First-principles data

* TiTcNiAl (space group F-43m): LDA (remark: doubtful: the average over energy may be far from the value at the Fermi level itself, and can even change the other way) density of states within about 0.4 eV of the Fermi energy 0.433 states/eV per atom
* ordered MgTe0.25Se0.75 (space group R3m), valence-band holes: HSE06+SOC largest ratio of power factor to scattering time at room temperature 3.7 ×10¹⁰ W/(m K² s), largest ratio of power factor to scattering time at 600 K 6.4 ×10¹⁰ W/(m K² s), largest ratio of power factor to scattering time at 900 K 8.8 ×10¹⁰ W/(m K² s)
* CoNi2Cu (space group R-3m): r2SCAN average Co Bader charge 0.14 e, average Ni Bader charge -0.07 e, average Cu Bader charge 0.01 e
* PbFe2Cl8 (space group C2/m): HSE06 calculated minimum direct band gap 3.30 eV, bandgap calculated with spin–orbit coupling (SOC) 3.26 eV
* Sc2FeZn4Ge2 (space group I4/mmm), spins ferromagnetic: PBEsol ΔHf -0.33 eV atom⁻¹
* Y3Zn2Si4 (space group C2/m): r2SCAN C44 77.4 GPa, C55 67.4 GPa, C66 74.8 GPa, C15 -22.2 GPa, C25 -11.6 GPa, C35 -20.1 GPa
* Cs2ZnTeS (space group P21/m): r²SCAN+rVV10 Zn–S nearest-neighbor distance 2.18 angstrom, Zn–Te nearest-neighbor distance 2.65 angstrom, Cs–S nearest-neighbor distance 3.35 angstrom
* Na3PbF7 (space group Cm): r2SCAN energy above the convex hull 3 meV/atom, cohesive energy 3.75 eV atom⁻¹, crystallographic density Dx 4.40 g cm⁻³, E_form (SOC) -2.616 eV atom⁻¹
* Ba2ZnIn4Ga3 (space group P-4m2): r2SCAN n(In 5p) per atom summed over filled states 2.3, occupied In 5p band center relative to the Fermi level -2.88 eV, n(Ga 4s) per atom summed over filled states 1.2, occupied Ga 4s band center relative to the Fermi level -6.32 eV, n(Ga 4p) per atom summed over filled states 2.4, occupied Ga 4p band center relative to the Fermi level -2.80 eV
* Rb3Ba2UTe6 (space group C2/m): r²SCAN+rVV10 energy above the convex hull 5 meV/atom, cohesive energy 3.81 eV atom⁻¹, crystallographic density Dx 5.01 g cm⁻³, E_form (SOC) -1.486 eV atom⁻¹
* HgS1−xTex (x = 0.381) (space group P3221), chemically disordered alloy: r²SCAN+rVV10 energy of mixing 26.1 meV/atom, enthalpic interaction parameter 0.221 eV per shared site, crystallographic density Dx 8.30 g cm⁻³, (V − V_Vegard)/V_Vegard 2.1 %
* U2RuGa8 (space group P4/mmm), +1.6% uniaxial deformation along [001]: HSE06 (remark: not the ground state) calculated band gap Eg 0.00 eV
* MgPtAl2 (space group Cmcm): r2SCAN width of the hyperbolic frequency range 0.00 eV, mean interband ε″ (800–2500 nm) 29
* K3Ir2O6F3 (space group R-3c): HSE06 calculated minimum direct band gap 2.36 eV
* CaAu4In5 (space group C2/m): r2SCAN ε2^inter(0.5 eV) 79, ε2^inter(0.75 eV) 75, ε2^inter(1 eV) 64, ε2^inter(1.25 eV) 44, ε2^inter(1.5 eV) 36, ε2^inter(2 eV) 22
* MgPt5P (space group P4/mmm): PBEsol+SOC energy of the highest-frequency phonon mode 43 meV
* La3NiC4 (space group C2/m): r2SCAN C11 223 GPa, C12 48.7 GPa, C13 69.3 GPa, C22 140 GPa, C23 64.8 GPa, C33 113 GPa
* Al7BN8 (space group Cm), Ta on Al's site, site 4b at 0.34 0.24 0.17, in the growth that favours it most: r²SCAN with HSE06 band edges formation energy at the VBM for charge state -4 23.24 eV
* Cs2KU2Si4O14 (space group P2/m): r²SCAN+U crystallographic density Dx 4.86 g cm⁻³
* Li4SeO5 (space group C2/c), (100) surface, Li termination above O and Li: r2SCAN out-of-plane displacement of outer lithium atoms (positive away from the slab centre) -0.17 angstrom
* NaLiZrSe3 (space group C2/m): r2SCAN calculated smallest direct gap 1.685 eV
* ScZr3Pd4 (space group I4/mmm): r2SCAN average Bader volume per Sc atom 10.4 Å^3, average Bader volume per Zr atom 15.0 Å^3, average Bader volume per Pd atom 23.0 Å^3
* YCuSe2 (space group P2/m), Zr_{Y}, 1f site at (0, 0.5, 0.5): r²SCAN with HSE06 band edges full width at half maximum of the emission band at room temperature for hole capture at charge 0 0.23 eV
* Hf2Co2PdAl5 (space group P4/mbm): r2SCAN Fermi-level DOS projected onto Hf 5d orbitals (per eV per Hf atom) 0.47, Fermi-level DOS projected onto Co 3d orbitals (per eV per Co atom) 0.42, Fermi-level DOS projected onto Pd 4d orbitals (per eV per Pd atom) 0.25, Fermi-level DOS projected onto Al 3p orbitals (per eV per Al atom) 0.21